Calculated properties

| Compound | Symmetry | Case | expt. | Method | Result |
|---|---|---|---|---|---|
| AlB2-type MgB2 | P6/mmm | Zr substituting for Mg, 12.5% Zr | - | N12 | electronic density of states near the Fermi level (within about 0.4 eV) 0.221 states/eV per atom |
| UPS | P4/nmm, #129 | - | ordered moment = 1.6 μB (ZrSiS type, for U) | PBEsol | electronic density of states near the Fermi level (within about 0.4 eV) 1.566 states/eV per atom; spin polarisation near the Fermi level 60.83 %; largest atomic spin magnetic moment 1.663 μB |
| tungsten titanium molybdenum selenide (W2TiMoSe8) | Pmm2, #25 | sheared by +2.25% between the [010] and [100] axes | - | MS-B86bl | electronic density of states near the Fermi level (within about 0.4 eV) 0.321 states/eV per atom |
| Si3C4 | Imm2 | - | - | HSE06 | electronic density of states near the Fermi level (within about 0.4 eV) 0.093 states/eV per atom |
| yttrium rhodium gallium germanide (Y2Rh3GaGe4) | P-4m2, #115 | - | - | r2SCAN | electronic density of states near the Fermi level (within about 0.4 eV) 0.448 states/eV per atom |
| intermetallic Mo3Al8 | C2/m, #12 | - | - | rSCAN | electronic density of states near the Fermi level (within about 0.4 eV) 0.165 states/eV per atom |
| Sc4CuAu3Ga4 | Pm | - | - | LDA | electronic density of states near the Fermi level (within about 0.4 eV) 0.577 states/eV per atom |
| Sr3CaFe4O12 | Amm2 | neutral Sr vacancy (site 3 of 3), 40-atom cell | - | HSE06 | electronic density of states near the Fermi level (within about 0.4 eV) 0.100 states/eV per atom; spin polarisation near the Fermi level 53.71 %; largest atomic spin magnetic moment 3.487 μB |
| TaMo7 | P4/mmm | neutral Mo vacancy (site 4 of 4), 32-atom cell | - | r2SCAN | electronic density of states near the Fermi level (within about 0.4 eV) 0.556 states/eV per atom |
| TaW3SSe7 | Cm, #8 | neutral tungsten on the selenium site (site 1 of 7), 24-site supercell | - | HSE06 | electronic density of states near the Fermi level (within about 0.4 eV) 0.328 states/eV per atom |
| Ca2Co4Ge3P | P4mm, #99 | - | - | r2SCAN+rVV10 | electronic density of states near the Fermi level (within about 0.4 eV) 0.487 states/eV per atom; spin polarisation near the Fermi level 13.71 %; largest atomic spin magnetic moment 0.543 μB |
| Fe2Si | P-62m | Co substituting for Fe (13-fold site), 1 in 18 | - | HSE06 | electronic density of states near the Fermi level (within about 0.4 eV) 0.300 states/eV per atom; spin polarisation near the Fermi level -14.91 %; total spin moment ms of the cell 42.84 μB; largest atomic spin magnetic moment 2.958 μB |
| YMn2SnSi | Cmcm | - | - | r2SCAN+rVV10 | electronic density of states near the Fermi level (within about 0.4 eV) 0.545 states/eV per atom; spin polarisation near the Fermi level -36.54 %; largest atomic spin magnetic moment 3.675 μB; excess enthalpy over a mechanical mixture of I4/mmm YMn2Si2 and I4/mmm YMn2Sn2 49.60 meV/atom |
| rock-salt InAs | - | - | - | PBEsol | electronic density of states near the Fermi level (within about 0.4 eV) 0.496 states/eV per atom |
| titanium cobalt nickel silicide (TiCo2NiSi5) | P3m1, #156 | - | - | PBEsol | electronic density of states near the Fermi level (within about 0.4 eV) 0.425 states/eV per atom |
| Ti5Fe4Ga | P4/mmm | neutral Ga vacancy, 40-atom cell | - | HSEsol | electronic density of states near the Fermi level (within about 0.4 eV) 0.258 states/eV per atom |